{"formula": "MgGeO2", "sg": "R-3m", "xc": "DFT (PBEsol)", "volume of the unit cell (hexagonal axes, 12 atoms) [Å³]": 135.1, "volume per atom [Å³]": 11.26}
{"formula": "FrCr5S8", "sg": "C2/m", "xc": "r2SCAN meta-GGA", "cell volume [Å³]": 546.3, "number of atoms in the cell": 28}
{"formula": "Pb3Re3O11", "sg": "Pn-3", "xc": "r2SCAN meta-GGA", "volume of the conventional unit cell (Z = 4) [Å³]": 881.3}
{"formula": "Cs2SnZn2Te4", "sg": "C2/m", "xc": "DFT (PBEsol)", "unit cell volume [Å³]": 623.3, "number of formula units Z": 2}
{"formula": "triclinic Bi4O7", "sg": "P-1", "xc": "DFT (PBEsol)", "volume of the conventional unit cell (Z = 2) [Å³]": 338.3}
{"formula": "monoclinic GdH2NO5", "sg": "P21", "xc": "optB86b-vdW", "volume of the conventional unit cell (Z = 2) [Å³]": 179.8}
{"formula": "orthorhombic disodium tetrachloromercurate", "sg": "Cmmm", "xc": "PET-OMat-S+D3(BJ) (machine-learned potential)", "cell volume V [Å³]": 345.2, "number of atoms in the cell": 14}
{"formula": "TaNbW4Mo10", "sg": "P4/mmm", "xc": "TM", "unit cell volume [Å³]": 254.0, "number of formula units Z": 1, "volume per atom [Å³]": 15.88}
{"formula": "monoclinic AlAs4GaIn2", "sg": "Pm", "xc": "DFT (PBEsol)", "volume of the conventional unit cell [Å³]": 606.8, "number of atoms in the cell": 24}
{"formula": "trigonal Al5BGa2N8", "sg": "P3m1", "xc": "MACE-MPA-0 (machine-learned potential)", "unit-cell volume (16 atoms) [Å³]": 165.9, "volume per atom [Å³]": 10.37}
{"formula": "ZrAlB", "sg": "Cmcm", "xc": "r2SCAN meta-GGA", "conventional cell volume (12 atoms) [Å³]": 173.6}
{"formula": "cubic dipotassium hexafluoromanganate", "xc": "r2SCAN+U", "unit cell volume (36 atoms) [Å³]": 536.0}
{"formula": "orthorhombic B2GdK3O6", "sg": "Pnma", "xc": "r2SCAN meta-GGA", "unit cell volume [Å³]": 705.6, "number of formula units Z": 4}
{"formula": "Sc3GaN4", "sg": "Pm-3m", "xc": "PET-OMAD-S (machine-learned potential)", "unit cell volume (8 atoms) [Å³]": 86.38, "volume per atom [Å³]": 10.80}
{"formula": "BiS2", "sg": "C2/m", "xc": "r2SCAN+D4", "unit cell volume [Å³]": 578.2, "number of formula units Z": 8, "volume per atom [Å³]": 24.09}
{"formula": "Mn6InSb", "sg": "P-6m2", "xc": "r2SCAN meta-GGA", "cell volume (8 atoms) [Å³]": 134.9}
{"formula": "cubic H6MgRb2Zn", "sg": "Fm-3m", "xc": "DFT-LDA", "volume of the unit cell [Å³]": 482.0, "number of formula units Z": 4}
{"formula": "SnGe6C", "sg": "P3m1", "xc": "HSE06 hybrid DFT", "volume of the unit cell (Z = 1) [Å³]": 171.8}
{"formula": "tetragonal La2P3Rh4Sn", "sg": "P-4m2", "xc": "r2SCAN meta-GGA", "cell volume V [Å³]": 180.1, "number of atoms in the cell": 10}
{"formula": "orthorhombic GeO8SnZr2", "sg": "Cmmm", "xc": "rSCAN", "volume of the unit cell (24 atoms) [Å³]": 282.7}
{"formula": "rhombohedral Ge3Sb2SeTe5", "sg": "R3m", "xc": "vdW-DF3-opt1", "unit cell volume (hexagonal axes, 33 atoms) [Å³]": 933.0}
{"formula": "monoclinic AsIn2P", "sg": "Cm", "xc": "GFN1-xTB (tight binding)", "cell volume V [Å³]": 436.0, "number of formula units Z": 4}
{"formula": "rhombohedral HgIn4SSb4", "sg": "R3m", "xc": "mBEEF", "remark": "doubtful: the cell isn't fully relaxed", "volume of the conventional unit cell (hexagonal axes) [Å³]": 1008, "number of formula units Z": 3}
{"formula": "tetragonal HgMg2Te4Zn", "sg": "I-42m", "xc": "r2SCAN meta-GGA", "volume of the unit cell [Å³]": 524.7, "number of atoms in the cell": 16, "volume per atom [Å³]": 32.79}